Calculated properties

1. triclinic In2Ni5O20Si6 (space group No. 2): r2SCAN+U energy of formation -2.33 eV/atom
2. triclinic Hf5Lu2O13 (space group No. 1): HSE06 energy of formation -3.65 eV/atom
3. RbCN (space group Imm2): r2SCAN+rVV10 energy of formation -0.37 eV/atom; vs experiment: RbCN (Fm-3m): formation enthalpy -117 kJ/mol, or -0.404 eV/atom (298.15 K)
4. rhombohedral C2SiTa (space group No. 160): PET-OMAD-S (machine-learned potential) energy of formation 0.07 eV/atom
5. rhombohedral PbS3Si (space group No. 161): r²SCAN (remark: doubtful: it includes the strain energy of another functional's geometry) energy of formation -0.58 eV/atom
6. Cs2HfCl6 (space group P-3m1): r²SCAN energy of formation -2.33 eV/atom
7. orthorhombic Ba4SbSe2 (space group No. 65): r2SCAN+rVV10 energy of formation -1.75 eV/atom
8. RbSi2P3 (space group P-4m2): PBEsol energy of formation -0.21 eV/atom
9. GaAl2P2As (space group I-4m2): PET-MAD-S 1.6 (machine-learned potential) energy of formation -0.62 eV/atom
10. TiZrVC2 (space group R3m): PET-OMat-S (machine-learned potential) energy of formation -0.58 eV/atom
11. B3N2Sb (space group I-4m2): PET-OMAD-S (machine-learned potential) energy of formation -0.05 eV/atom
12. SeO2 (space group Pm): r2SCAN+rVV10 energy of formation -0.71 eV/atom; vs experiment: SeO2 (P42/mbc): formation enthalpy -56.33 kcal/mol (298 K)